Compound	Space group	Theory	Result
BaZnS₂	Pnma	DFT (r2SCAN)	r2SCAN work of adhesion to Ag(001) 0.49 J m-2
Sc₂Se₃	Fddd	DFT (r2SCAN)	r2SCAN work of adhesion to Ag(001) 0.53 J m-2; specific interfacial energy in contact with silver (001) using the r2SCAN functional 0.95 J m-2; wetting ratio with the silver (001) surface calculated using the r²SCAN meta-GGA 0.26